Simulation summary

Compound, Space group, Case, Method, Remark, Result
InSbS3, Pnma, "F on S's site, site 4c at 0.31 0.25 0.21", r2SCAN+rVV10 with HSE06 band edges, further charges may be stable, PL band width W(300 K) for hole capture by the -1 state 0.44 eV
Cr2Sr2KF11, I4/mmm, -, r2SCAN + SOC, -, m_orb(Cr) for M ∥ c -0.024 Bohr magnetons; m_orb(Cr) for M ∥ a -0.025 Bohr magnetons
IrSbS, Pca2_1, at 600 K, r²SCAN, -, "grain-interior phonon thermal conductivity parallel to a at 100 nm grain size 6.0 W/(m·K); single-grain lattice thermal conductivity κl (b axis, 100 nm grain) 5.2 W/(m·K); lattice thermal conductivity along the c axis within a single 100 nm grain 6.6 W/(m·K)"
Zn2Sr2O2TeS, P3m1, -, r²SCAN, -, Te c-axis RMS displacement at 298 K 0.102 Å; rms vibrational amplitude of tellurium in a direction perpendicular to c at 298 K 0.098 Å; S c-axis RMS displacement at 298 K 0.099 Å; rms vibrational amplitude of sulfur in a direction perpendicular to c at 298 K 0.093 Å
V4CoRu5, P4/mmm, -, r²SCAN, -, net magnetic moment μ 0.10 Bohr magnetons per atom
Sn2CaF6, P-1, "O incorporated on the F sublattice, site 2i at 0.41 0.94 0.11, in the growth that favours it most", r2SCAN+rVV10 with HSE06 band edges, -, formation energy in the +1 charge state with the Fermi level at the valence band maximum -0.12 eV; formation energy in the 0 charge state with the Fermi level at the valence band maximum 1.78 eV; formation energy in the -1 charge state with the Fermi level at the valence band maximum 2.84 eV
Fe2Sr3O5, Cmmm, -, r2SCAN+U, -, Vzz at the Fe nucleus 3.66 ×10²¹ V/m²; EFG asymmetry (Fe) 0.69
Ca2LiNaCl6, R3, -, r2SCAN+rVV10, -, enthalpy of formation -2.52 eV/atom
C18H14N2O2Se2, P21/c, -, HLE17, -, calculated electronic band gap 1.96 eV
La3SrTe4, Pm-3m, "wavelength: 555, thickness: 200", "PBEsol, from the optical spectrum", -, ħω_p (Drude) 4.28 eV
Sn2La, Cmmm, -, r²SCAN, -, unscreened plasma energy of the conduction electrons 4.14 eV; smallest principal Drude plasma energy ħω_p 3.34 eV; energy of the lowest-lying plasmon 13.23 eV; Q_LSP (−ε′/ε″) at 633 nm 0.20; solar absorptance of an opaque sample 40 %; luminous transmittance of a 10 nm thick film 28 %
amorphous HfSiO4, -, "O vacancy, mean over sites", HSE06, this method missed its lab check; a learned potential made the glass; only 5 of 12 sites gave a value, "vertical charge transition level above the VBM, charge -1 to -2 6.50 eV; vertical charge transition level below the CBM, charge -1 to -2 -0.58 eV"
SrS3, P-42_1m, "(100) surface plane, 10.0 Å film", r²SCAN, -, surface formation energy 0.43 J/m2
PuFrO4, P4/mmm, -, r2SCAN+U, -, ⟨V_Bader⟩(Fr) 38.2 Å3; ⟨V_Bader⟩(Pu) 13.2 Å3; ⟨V_Bader⟩(O) 15.6 Å3
Pu3ScK4Te8, R-3m, -, r2SCAN+rVV10, -, hull distance 3 meV/atom; cohesive energy of the solid 3.90 eV/atom; theoretical density 5.73 g cm⁻³; spin-orbit-corrected formation energy per atom -1.438 eV/atom
Ga2PtRu, P4/mmm, -, r²SCAN, -, bulk modulus K 214 GPa
C10H10CdCl2N2S2, C2/c, -, r2SCAN+rVV10, -, average Bader charge of N -1.34 e; average Bader charge of H 0.19 e; average Bader charge of Cd 1.03 e; average Bader charge of C 0.15 e; average Bader charge of S -0.18 e; average Bader charge of Cl -0.69 e
InRbTe2, I4/mcm, "temperature: 900, carriers: electrons, doping: 19", r2SCAN's bands with HSE06's correction to the gap (with spin-orbit coupling), -, calculated fundamental gap including spin–orbit effects 1.62 eV
A15 AuV3, -, +2% uniaxial strain along [110], r²SCAN, -, density of states within about 0.2 eV of the Fermi energy 1.590 states/eV per atom; strain energy per atom 2.971 meV/atom; uniaxial stress (tension positive) 3.498 GPa
YAlSi, P-6m2, -, r²SCAN, -, bulk modulus K 89 GPa
Hf5Si3/InGaP2 (110), -, -, r2SCAN with HSE06 band edges, this method failed its lab check, barrier height ΦBn 0.90 eV; barrier height ΦBp 0.83 eV
AsS, Pbcn, -, r2SCAN+rVV10, -, elastic constant C11 70.8 GPa; elastic constant C12 11.6 GPa; elastic constant C13 24.6 GPa; elastic constant C22 49.6 GPa; elastic constant C23 2.4 GPa; elastic constant C33 37.5 GPa
Li2SnV3O8, Cc, -, r2SCAN+U+rVV10, -, atomic volume 10.2 Å3/atom
Sn2CdMgP4, I-4, -, r2SCAN+rVV10, -, enthalpy of formation -0.28 eV/atom
Ni15Co2La2, R-3m, -, r²SCAN, -, electronic DOS at the Fermi energy 0.92 per eV per atom
BiSr2, I4/mmm, electron carriers, r2SCAN + SOC, "The undoped crystal's own electrons and holes change the coefficient by 10 μV/K or more up to 10²⁰ per cm³ at 300 K, up to 10²¹ at 600 K and up to 10²¹ at 900 K, and the second set's often at heavier doping and lower temperature too. Those values, of which some even have their sign reversed, hang on the overlap, and on giving electrons and holes the same relaxation time. r2SCAN can close a real gap. HSE06 gives these bands no gap", (PF/τ)_max (600 K) 5.2 ×10¹⁰ W/(m K² s); (PF/τ)_max (900 K) 11 ×10¹⁰ W/(m K² s)
ScLi2BO4, I-4, -, r²SCAN, -, theoretical density 2.872 g cm⁻³; ⟨dNN⟩ 1.684 Å; unit-cell edge length a 4.420 Å; lattice parameter c 7.912 Å; average distance from the Li site to its 4 nearest neighbors 2.004 Å
t-ZrO2, -, "Fe in an interstitial position, in the growth that favours it most", r2SCAN with HSE06 band edges, further charges may be stable, formation energy (EF = Eg/2) 2.30 eV
AgAu5, P-62m, +1.5% shear strain between [0001] and [11-20], PET-OMAD-S (machine-learned potential), -, lowest zone-center optical phonon frequency (negative if imaginary) 47.71 cm^-1
NiZnP2O7, P2_1/c, -, r2SCAN+U shifted to the HSE06 gap, -, "principal refractive index at 589 nm (axis nearly normal to the ab plane) 1.70; n (λ = 589 nm, E at 8° to a) 1.72; refractive index for 589 nm light polarised parallel to the b-axis 1.73"
ThSrN2, R-3m, -, HSE06, -, calculated electronic band gap 1.90 eV
Tl3CeAc2Te6, C2/m, -, r2SCAN+rVV10, -, site-projected magnetic moment of Ce 1.05 Bohr magnetons